CaAl4S7 (Pmn21), S on Al's site, site 4b at 0.12 0.65 0.22, in the growth that favours it most
functional: r2SCAN with HSE06 band edges
remark: further charges may be stable
E_f(q = +1, EF = E_VBM): 0.46 eV
E_f(q = 0, EF = E_VBM): 2.02 eV
E_f(q = -1, EF = E_VBM): 3.73 eV
E_f(q = -2, EF = E_VBM): 6.95 eV
E_f(q = -3, EF = E_VBM): 10.00 eV

cubic nickel diantimonide (NiSb₂) (Pa3̄), (001) facet, thickness t = 9.3 Å
functional: HSE12s
remark: doubtful: it includes the strain energy of another functional's geometry
surface energy per unit area: 0.53 J m-2